Q: What does r²SCAN give for GaH3Na [No. 14]?
A: The mean energy to give off all its H2 is 0.38 eV per molecule and the mass that it can give off as H2 is 3.16 %.